Calculated properties

At the r²SCAN level, Ba3Ca2O12SrW2 (#1) (at 300 K) shows a frequency below which heat is carried (50%) of 59 cm-1 and a frequency below which heat is carried (90%) of 359 cm-1.
At the DD-RSH-CAM with spin-orbit coupling level, Ge2O5Sr (#55) shows a calculated band gap of 5.69 eV.